Calculated properties

crystal & space group & functional & result \\
\hline
TiCrO4 & I-4, tetragonal & r²SCAN+U & E_form -2.64 eV per atom \\
Ni3CoFe2 & P2/m, monoclinic & r2SCAN & E_form -0.09 eV per atom \\
Al2RhCr & Fm-3m, cubic & r2SCAN & site-projected magnetic moment of Cr 3.09 μB; site-projected magnetic moment of Rh 0.03 μB; site-projected magnetic moment of Al -0.04 μB \\
W7O18(PO4)2 & P321 & r²SCAN+U, of the electrons alone, at long wavelengths & refractive index anisotropy (Δn) 0.125; refractive index 2.042 \\